crystal, space group, method, result
Cu2TiV3(PO4)6, P1, r2SCAN+U, energy above the hull (EAH) 26 meV per atom; total DOS at the Fermi energy 0.18 per eV per atom; band value of the electronic specific heat coefficient 15.1 mJ/(mol K²); ρ_calc 3.45 g/cm^3
La2Pd3AuAs4, P-4m2, r²SCAN, energy above the hull (EAH) 23 meV per atom; E_coh 4.44 eV per atom; total DOS at the Fermi energy 0.35 per eV per atom; band value of the electronic specific heat coefficient 8.2 mJ/(mol K²); ρ_calc 9.01 g/cm^3; ΔEf with SOC -0.932 eV per atom
Mg5Pt2Ag, Pbam, r²SCAN, energy above the hull (EAH) 75 meV per atom; E_coh 3.38 eV per atom; total DOS at the Fermi energy 0.28 per eV per atom; band value of the electronic specific heat coefficient 5.28 mJ/(mol K²); ρ_calc 7.49 g/cm^3; ΔEf with SOC -0.507 eV per atom
Sr5Pb3, I4/mcm, r²SCAN, energy above the hull (EAH) 12 meV per atom; E_coh 2.89 eV per atom; total DOS at the Fermi energy 0.23 per eV per atom; band value of the electronic specific heat coefficient 4.40 mJ/(mol K²); ρ_calc 5.62 g/cm^3; ΔEf with SOC -0.729 eV per atom